Calculations on Sr4Al5Si in Amm2 with HSE yield a cell volume (20 atoms) of 586.1 Å³ and a volume per atom of 29.30 Å³. Calculations on RbNaSb2O6 in C2/m with r2SCAN+rVV10 yield a cell volume of 338.4 Å³ and a number of formula units Z of 2. With MACE-MPA-0 (machine-learned potential), we obtain for SrMoO4 (strontium molybdate) in I41/amd a unit-cell volume (Z = 4) of 421.8 Å³. With r2SCAN+D3(BJ), we obtain for HfZr4S3Se7 in P3m1 a volume of the unit cell of 369.1 Å³ and a number of atoms in the cell of 15.